Computed values

[rSCAN] fcc Ir (space group Fm-3m): unit cell volume = 56.77 Å³, number of atoms in the cell = 4